Sc₃In in contact with AlGaN₂(0001̄) was studied in r²SCAN, where its interface energy equals -3.23 J/m².